Computed values

DFT-PBEsol gives CaYCo (Cmcm) (opposite spins on successive (001) layers) a volume of 26 Å³/atom. PET-OMat-S (machine-learned potential) predicts that Hf2Ir2Co2InGa (P-4m2) (-1% (001) biaxial strain) has a volume of 16 Å³/atom. PET-OMat-S (machine-learned potential) predicts that TaIr2 (Cmmm) (-4.5% strain applied along the [100] axis) has a volume of 15 Å³/atom. DFT-PBEsol gives NaSbSe2 (R-3m) a volume of 25 Å³/atom.